Simulation summary

r²SCAN+D3(BJ)-ATM gives ZrTi3N4O2 (space group Amm2) a volume of the conventional unit cell (20 atoms) of 298.3 Å³ and a volume per atom of 14.91 Å³.
DFT-PBEsol gives C1 N2 Ta2 W1 (space group P-6m2, no. 187) a volume of the conventional unit cell (Z = 1) of 63.69 Å³.